Computed values

formula  space group  system  functional  remark  result
tetragonal NiSrOS  P4/nmm  at 300 K  r²SCAN  -  median group speed of heat-carrying modes in the direction of best heat conduction 2.7 km/s; κ-weighted median phonon lifetime for transport along the most conductive direction 4.5 ps
orthorhombic RuNbAs  Pnma  -  r²SCAN  -  ε″ (interband, 0.5 eV) 39; ε″ (interband, 0.75 eV) 45; ε″ (interband, 1 eV) 36; ε″ (interband, 1.25 eV) 40; ε″ (interband, 1.5 eV) 38; ε″ (interband, 2 eV) 29
cubic Ag7Nb  Fm-3m  -  WC  without LO-TO splitting  highest Γ-point phonon frequency 204 cm⁻¹
orthorhombic Pb3Se4  Pbam  -  PBEsol  -  lowest zone-centre optic mode frequency (negative when imaginary) 22.30 cm⁻¹
Rb2MgZnP2  Ibam  -  r2SCAN+rVV10 shifted to the HSE06 gap  -  calculated absorption threshold measured from the band-gap energy 0.52 eV; lowest photon energy with direct absorption coefficient α_dir ≥ 10 μm⁻¹ 3.06 eV; direct-transition absorption coefficient α(589 nm) 0.15 per μm; photovoltaic efficiency limit of a 0.5 μm film from direct optical transitions 12.5 %
tetragonal Na2KSbSe4  I-42m  -  HSE06  -  calculated bandgap energy 2.41 eV
tetragonal Rh2BaGe2  I4/mmm  -  r2SCAN with spin–orbit coupling  The undoped crystal's own electrons and holes change the coefficient by 10 μV/K or more up to 10²¹ per cm³ at 300 K, up to 10²¹ at 600 K and up to 10²¹ at 900 K, and the second set's often at heavier doping and lower temperature too. Those values, of which some even have their sign reversed, hang on the overlap, and on giving electrons and holes the same relaxation time. HSE06 gives these bands no gap  carrier concentration n = p in the undoped material at 300 K 2e+21 cm^-3; carrier concentration n = p in the undoped material at 600 K 2.1e+21 cm^-3; carrier concentration n = p in the undoped material at 900 K 2.1e+21 cm^-3
MgCrV(PO4)2(OH)2  P-1  -  r2SCAN+U  -  electron occupation of the 3d subshell per chromium atom 4.1; centroid of the occupied Cr 3d PDOS (E_VBM = 0) -3.19 eV; electron occupation of the 3d subshell per vanadium atom 3.0; centroid of the occupied V 3d PDOS (E_VBM = 0) -2.09 eV; electron occupation of the 1s subshell per hydrogen atom 0.3; centroid of the occupied H 1s PDOS (E_VBM = 0) -7.24 eV